First-principles data

orthorhombic In4AuSb4As (#44) was studied in r2SCAN, where its volume of the unit cell (20 atoms) equals 650.3 Å³.
orthorhombic MgScB4 (#47) was studied in PET-OMAD-S (machine-learned potential), where its volume of the unit cell equals 57.79 Å³ and its number of formula units Z equals 1.
rhombohedral Tl6TeO12 (#148) was studied in r2SCAN, where its unit-cell volume (hexagonal axes) equals 777.5 Å³ and its number of formula units Z equals 3.
Within r²SCAN+rVV10, tetragonal KBa4Sb3O (#140) is found to have a volume of the unit cell (36 atoms) of 1293 Å³ and a volume per atom of 35.92 Å³.
Within r²SCAN+rVV10, monoclinic SrY3HfN5 (#11) is found to have a volume of the unit cell (Z = 8) of 1153 Å³.
orthorhombic IrGe (#62) was studied in r²SCAN+D3(BJ), where its unit cell volume equals 123.3 Å³ and its number of formula units Z equals 4.
tetragonal W3Re (#131) was studied in PBE, where its cell volume equals 128.3 Å³ and its number of atoms in the cell equals 8.
trigonal SiGe5 (#156) was studied in PBE, where its unit cell volume equals 139.1 Å³ and its number of formula units Z equals 1.
Within r2SCAN, Ni2Au2In5Bi (P3m1) is found to have a cell volume of 215.6 Å³ and a number of atoms in the cell of 10.
hexagonal YCuP (#187) was studied in optPBE-vdW, where its cell volume V (Z = 1) equals 53.71 Å³ and its volume per atom equals 17.90 Å³.
Within LDA, cubic MgO (#225) is found to have a conventional cell volume (Z = 4) of 72.14 Å³.
Within PBE, orthorhombic Sc2AlAs3 (#71) is found to have a conventional cell volume of 241.8 Å³ and a number of atoms in the cell of 12.
Within PBE, Bi2AlGaO6 (R3) is found to have a cell volume (hexagonal axes, 30 atoms) of 360.9 Å³ and a volume per atom of 12.03 Å³.
Within OFR2, cubic Cr3Si (#223) is found to have a conventional cell volume of 89.36 Å³ and a number of formula units Z of 2.
Within r2SCAN, orthorhombic BeZrTe (#63) is found to have a conventional cell volume (Z = 4) of 253.9 Å³.
Pb4CdTe5 (C2/m) was studied in GFN1-xTB (tight binding), where its unit-cell volume equals 599.6 Å³ and its number of atoms in the cell equals 20.
weissbergite (TlSbS2) was studied in r2SCAN, where its unit cell volume equals 447.2 Å³, its number of atoms in the cell equals 16 and its volume per atom equals 27.95 Å³.
α-Na3SbS4 was studied in r²SCAN+D4, where its conventional cell volume equals 365.9 Å³ and its number of formula units Z equals 2.
Within r2SCAN, TaAg (Cmmm) is found to have a unit cell volume (4 atoms) of 70.07 Å³.
DyNi2Si2 (I4/mmm) was studied in r2SCAN, where its cell volume V (Z = 2) equals 147.1 Å³ and its volume per atom equals 14.71 Å³.
rhombohedral TiFeCo3Au (#160) was studied in r²SCAN+rVV10 (remark: doubtful), where its cell volume V (hexagonal axes, 18 atoms) equals 229.2 Å³.
Within r2SCAN, CaFeAuSi2 (I-4m2) (remark: not the ground state; doubtful) is found to have a unit cell volume of 176.2 Å³ and a number of atoms in the cell of 10.
Within HSE06, monoclinic ScBiS3 (#11) is found to have a unit cell volume of 261.3 Å³ and a number of formula units Z of 2.
monoclinic B6N5 (#14) was studied in r2SCAN, where its volume of the conventional unit cell equals 408.8 Å³ and its number of formula units Z equals 4.